Simulation summary

| formula | space group | method | remark | result |
|---|---|---|---|---|
| Gd<sub>3</sub>Se<sub>4</sub>O<sub>12</sub>F | No. 186 | r2SCAN and HSE06 | has imaginary modes | electronic dielectric constant 2.94; ionic dielectric constant 4.60; index of refraction (n) 1.72; optical anisotropy Δn 0.017; R (below E<sub>g</sub>) 0.069; clamped-ion polarisability 30.8 Å³ per formula unit |
| Mn<sub>4</sub>ZnF<sub>10</sub> | No. 166 | r2SCAN+U | - | theoretical electronic band gap 3.7 eV |
| CoEuGe<sub>3</sub> | No. 107 | DFT (r2SCAN) | - | plasma frequency 2.90 eV; r.m.s. Fermi speed 3.43 ×10⁵ m/s; ρ<sub>0λ</sub> product 21.0 ×10⁻¹⁶ Ω m²; smallest intraband plasma frequency 2.70 eV; largest intraband plasma frequency 3.27 eV; ρλ product along the best axis 16.6 ×10⁻¹⁶ Ω m² |
| double perovskite IrNiLa<sub>2</sub>O<sub>6</sub> | - | r2SCAN+U | - | volume 12 Å³/atom |